First-principles data

## O2 Sb1 U2 (I4/mmm, No. 139)
r²SCAN results
ΔE_hull: 0.0 meV per atom
cohesive energy (E_coh): 6.36 eV per atom
density of states at the Fermi level: 0.73 per eV per atom
γ_bare: 8.60 mJ/(mol K²)
calculated density: 10.71 g/cm^3
energy of formation including the spin-orbit interaction: -2.521 eV per atom

## Ca2 Ga1 Ni4 Si3 (P-4m2, No. 115)
r²SCAN results
ΔE_hull: 30 meV per atom
cohesive energy (E_coh): 4.55 eV per atom
density of states at the Fermi level: 0.57 per eV per atom
γ_bare: 13.5 mJ/(mol K²)
calculated density: 5.10 g/cm^3

## Cu1 Rh2 V1 (P4/mmm, No. 123)
r²SCAN results
ΔE_hull: 51 meV per atom
cohesive energy (E_coh): 5.14 eV per atom
density of states at the Fermi level: 0.50 per eV per atom
γ_bare: 4.76 mJ/(mol K²)
calculated density: 10.26 g/cm^3

## Al3 Mg2 Mn1 S8 (R-3m, No. 166)
r²SCAN results
ΔE_hull: 31 meV per atom
cohesive energy (E_coh): 4.24 eV per atom
density of states at the Fermi level: 0.14 per eV per atom
γ_bare: 4.6 mJ/(mol K²)
calculated density: 2.76 g/cm^3

## La2 N1 V1 Zn1 (P4/mmm, No. 123)
r²SCAN results
ΔE_hull: 30 meV per atom
cohesive energy (E_coh): 4.52 eV per atom
density of states at the Fermi level: 0.51 per eV per atom
γ_bare: 6.00 mJ/(mol K²)
calculated density: 6.24 g/cm^3

## BaMg10Ag2 (Fmmm)
r²SCAN results
ΔE_hull: 38 meV per atom
cohesive energy (E_coh): 2.01 eV per atom
density of states at the Fermi level: 0.57 per eV per atom
γ_bare: 17.4 mJ/(mol K²)
calculated density: 3.20 g/cm^3

## Ge2 Ni4 Sc2 Si2 Zr1 (Immm, No. 71)
r²SCAN results
ΔE_hull: 0.0 meV per atom
cohesive energy (E_coh): 5.35 eV per atom
density of states at the Fermi level: 0.48 per eV per atom
γ_bare: 12.4 mJ/(mol K²)
calculated density: 6.47 g/cm^3

## MoZn3 (P63/mmc)
r²SCAN results
ΔE_hull: 60 meV per atom
cohesive energy (E_coh): 2.53 eV per atom
density of states at the Fermi level: 0.16 per eV per atom
γ_bare: 1.48 mJ/(mol K²)
calculated density: 8.64 g/cm^3